Computed values

* Cs2AuOBr in C2221: r2SCAN+rVV10 volume of the unit cell (Z = 4) 625.6 Å³
* Cs$_4$SnSeCl$_4$ in C2/m: r2SCAN+rVV10 unit cell volume 1542 Å³, number of atoms in the cell 40
* TeSe in P3121: optB86b-vdW unit cell volume (6 atoms) 173.6 Å³
* TaPb$_2$CGe$_2$ in I-4m2: SevenNet-0 (machine-learned potential) volume of the unit cell 292.8 Å³, number of formula units Z 2
* Hf$_3$Cd in R3m: r2SCAN meta-GGA unit cell volume (hexagonal axes, 12 atoms) 265.1 Å³, volume per atom 22.09 Å³
* TaRh in P4/mmm: DFT (PBEsol) unit cell volume (Z = 1) 30.73 Å³, volume per atom 15.37 Å³
* ZnSb4Te7 in P-3m1: r2SCAN+rVV10 unit cell volume 374.7 Å³, number of atoms in the cell 12, volume per atom 31.23 Å³
* SnTiNb$_2$S$_8$ in C2: HSE06+D3(BJ) unit cell volume 463.3 Å³, number of formula units Z 2, volume per atom 19.30 Å³
* VCo$_2$Zn in P4/mmm: PET-OMat-S (machine-learned potential) volume of the conventional unit cell 47.57 Å³, number of atoms in the cell 4
* CoNiP in P4/nmm: r2SCAN meta-GGA volume of the unit cell (6 atoms) 65.68 Å³, volume per atom 10.95 Å³
* L12 YPd3 in Pm-3m: rev-vdW-DF2 unit cell volume 68.64 Å³, number of atoms in the cell 4
* LuScS3 in Imm2: r2SCAN+rVV10 unit-cell volume 225.7 Å³, number of atoms in the cell 10
* Mn$_5$PtAs$_2$ in P2$_1$/c: r2SCAN+rVV10 cell volume (Z = 4) 517.8 Å³
* Pd$_6$NiIn$_2$ in C2/m: r2SCAN meta-GGA conventional cell volume (Z = 2) 280.4 Å³, volume per atom 15.58 Å³
* Ba3LaPu2O9 in C2/m: r2SCAN meta-GGA unit cell volume (Z = 2) 522.9 Å³, volume per atom 17.43 Å³
* Y$_2$MnFeO$_6$ in P2$_1$/c: r2SCAN meta-GGA unit cell volume 223.8 Å³, number of formula units Z 2
* Cu8GaGe2 in Immm: r2SCAN meta-GGA volume of the unit cell 283.2 Å³, number of atoms in the cell 22, volume per atom 12.87 Å³
* Hf$_4$NiSb in P4/mcc: HSE06 hybrid DFT unit cell volume 242.2 Å³, number of atoms in the cell 12, volume per atom 20.19 Å³
* Y6Cu16Zn7 in Fm-3m: r2SCAN meta-GGA unit cell volume (Z = 4) 1820 Å³
* SrIn$_2$As$_2$ in P6$_3$/mmc: r2SCAN+rVV10 cell volume (10 atoms) 280.9 Å³, volume per atom 28.09 Å³
* PdRuFe4 in Cmme: MACE-MPA-0 (machine-learned potential) cell volume V (24 atoms) 316.7 Å³, volume per atom 13.20 Å³
* Ru$_2$Si in Fm-3m: DFT (PBEsol) conventional cell volume (12 atoms) 172.5 Å³, volume per atom 14.37 Å³
* Sr$_2$TiBiO$_6$ in P4/mmm: optB88-vdW unit-cell volume 144.5 Å³, number of formula units Z 1
* ZrCuGe$_2$ in P4/nmm: r2SCAN meta-GGA conventional cell volume 132.0 Å³, number of formula units Z 2, volume per atom 16.50 Å³